In1 Mg2 N1 in R-3m, no. 166 | DFT-PBEsol | cell volume V (hexagonal axes): 202.0 Å³ | number of atoms in the cell: 12